ZnAlAsSe (R3m) / an optimally tuned hybrid (PBE-based, with a spin-orbit correction) / calculated E_g^dir − E_g (optimally tuned hybrid) 0.00 eV
In₂HfF₆ (#164) / an optimally tuned hybrid (PBE-based, with a spin-orbit correction) / calculated E_g^dir − E_g (optimally tuned hybrid) 1.09 eV
Sr₃Sc₄O₉ (#155) / an optimally tuned hybrid (PBE-based, with a spin-orbit correction) / calculated E_g^dir − E_g (optimally tuned hybrid) 0.04 eV